Calculated properties

compound  space group  case  functional  remark  result
Sn₂TeS₆  P3̄1m, trigonal  -  PET-OMat-S+D3(BJ) (machine-learned potential)  -  arithmetic mean of the Voigt and Reuss shear moduli 18.13 GPa; Hill-averaged Young's modulus 45.43 GPa; second-order elastic constant C11 107.3 GPa; second-order elastic constant C12 32.16 GPa; second-order elastic constant C13 13.11 GPa; second-order elastic constant C33 23.43 GPa
Na₂Al₂SSe₃  C2, monoclinic  -  PET-OMAD-S (machine-learned potential)  -  arithmetic mean of the Voigt and Reuss shear moduli 10.33 GPa; Hill-averaged Young's modulus 27.83 GPa; Poisson's ratio from the Hill-averaged bulk and shear moduli 0.347; longitudinal sound speed in the polycrystalline material 3.782 km/s; polycrystalline transverse sound velocity 1.832 km/s; Debye temperature from elastic constants 210.0 K
Al₂CO  P4̄m2, tetragonal  -  MACE-MPA-0 (machine-learned potential)  -  arithmetic mean of the Voigt and Reuss shear moduli 92.75 GPa; Hill-averaged Young's modulus 236.2 GPa; second-order elastic constant C11 346.1 GPa; second-order elastic constant C12 89.38 GPa; second-order elastic constant C13 122.3 GPa; second-order elastic constant C33 223.3 GPa
NaHgSe  C2/m, monoclinic  -  PET-MAD-S 1.6 (machine-learned potential)  -  arithmetic mean of the Voigt and Reuss shear moduli 6.55 GPa; Hill-averaged Young's modulus 17.12 GPa; Poisson's ratio from the Hill-averaged bulk and shear moduli 0.307; longitudinal sound speed in the polycrystalline material 2.011 km/s; polycrystalline transverse sound velocity 1.062 km/s; Debye temperature from elastic constants 115.3 K
La₂Zn₅Al₃  P4̄m2, tetragonal  -  PET-OMat-S (machine-learned potential)  -  arithmetic mean of the Voigt and Reuss shear moduli 35.75 GPa; Hill-averaged Young's modulus 91.43 GPa; second-order elastic constant C11 115.4 GPa; second-order elastic constant C12 34.08 GPa; second-order elastic constant C13 55.60 GPa; second-order elastic constant C33 98.48 GPa
PbCdSn₂Te₄  P2/m, monoclinic  -  DFT (PBEsol)  -  arithmetic mean of the Voigt and Reuss shear moduli 21.72 GPa; Hill-averaged Young's modulus 56.58 GPa; Poisson's ratio from the Hill-averaged bulk and shear moduli 0.303; longitudinal sound speed in the polycrystalline material 3.257 km/s; polycrystalline transverse sound velocity 1.733 km/s; Debye temperature from elastic constants 184.2 K
Ca₆S₅  C2/m, monoclinic  -  DFT (PBEsol)  -  arithmetic mean of the Voigt and Reuss shear moduli 35.60 GPa; Hill-averaged Young's modulus 86.94 GPa; Poisson's ratio from the Hill-averaged bulk and shear moduli 0.221; longitudinal sound speed in the polycrystalline material 6.302 km/s; polycrystalline transverse sound velocity 3.771 km/s; Debye temperature from elastic constants 429.7 K
WRe4Al  F-43m  -  MACE-MPA-0 (machine-learned potential)  -  arithmetic mean of the Voigt and Reuss shear moduli 84.42 GPa; Hill-averaged Young's modulus 233.6 GPa; second-order elastic constant C11 406.3 GPa; second-order elastic constant C12 297.9 GPa; second-order elastic constant C44 113.7 GPa; Poisson's ratio from the Hill-averaged bulk and shear moduli 0.384
Ba₂NbIrO₆  Fm3̄m, cubic  -  r2SCAN meta-GGA  -  arithmetic mean of the Voigt and Reuss shear moduli 91.54 GPa; Hill-averaged Young's modulus 236.0 GPa; second-order elastic constant C11 349.1 GPa; second-order elastic constant C12 105.2 GPa; second-order elastic constant C44 75.44 GPa
NiZnSi  Imma  -  PET-OMat-S (machine-learned potential)  -  arithmetic mean of the Voigt and Reuss shear moduli 52.08 GPa; Hill-averaged Young's modulus 136.3 GPa; Poisson's ratio from the Hill-averaged bulk and shear moduli 0.308; longitudinal sound speed in the polycrystalline material 5.646 km/s; polycrystalline transverse sound velocity 2.971 km/s; Debye temperature from elastic constants 407.7 K
Sc₄GaN₅  C2/m, monoclinic  -  PET-OMat-S (machine-learned potential)  -  arithmetic mean of the Voigt and Reuss shear moduli 123.6 GPa; Hill-averaged Young's modulus 305.2 GPa; Poisson's ratio from the Hill-averaged bulk and shear moduli 0.235; longitudinal sound speed in the polycrystalline material 8.690 km/s; polycrystalline transverse sound velocity 5.115 km/s; Debye temperature from elastic constants 753.5 K
PbAl2Si2O8  P-3  -  MACE-MPA-0 (machine-learned potential)  -  arithmetic mean of the Voigt and Reuss shear moduli 37.21 GPa; Hill-averaged Young's modulus 97.58 GPa; second-order elastic constant C11 160.5 GPa; second-order elastic constant C12 67.66 GPa; second-order elastic constant C13 50.13 GPa; second-order elastic constant C33 127.5 GPa
SrAuBi  P6₃/mmc, hexagonal  -  r2SCAN meta-GGA  -  arithmetic mean of the Voigt and Reuss shear moduli 24.53 GPa; Hill-averaged Young's modulus 62.75 GPa; second-order elastic constant C11 113.8 GPa; second-order elastic constant C12 59.26 GPa; second-order elastic constant C13 17.55 GPa; second-order elastic constant C33 55.85 GPa
Ti₃MoGe₂  P4/mmm, tetragonal  -  PET-MAD-S 1.6 (machine-learned potential)  -  arithmetic mean of the Voigt and Reuss shear moduli 28.26 GPa; Hill-averaged Young's modulus 79.31 GPa; second-order elastic constant C11 167.4 GPa; second-order elastic constant C12 154.7 GPa; second-order elastic constant C13 84.25 GPa; second-order elastic constant C33 248.4 GPa
TiCoAl₂  R3̄m, rhombohedral  -  PET-OMat-S (machine-learned potential)  doubtful: the cell is unstable against strain in DFT  arithmetic mean of the Voigt and Reuss shear moduli 40.25 GPa; Hill-averaged Young's modulus 108.0 GPa; second-order elastic constant C11 188.1 GPa; second-order elastic constant C12 74.32 GPa; second-order elastic constant C13 65.39 GPa; second-order elastic constant C33 238.6 GPa
Sc₂SeSF₂  P4mm, tetragonal  1/1 superlattice  PET-MAD-S 1.6 (machine-learned potential)  -  arithmetic mean of the Voigt and Reuss shear moduli 52.28 GPa; Hill-averaged Young's modulus 135.0 GPa; maximum zone-centre phonon frequency ω_max of the modelled cell 374.0 cm^-1; Poisson's ratio from the Hill-averaged bulk and shear moduli 0.291; longitudinal sound speed in the polycrystalline material 6.245 km/s; polycrystalline transverse sound velocity 3.388 km/s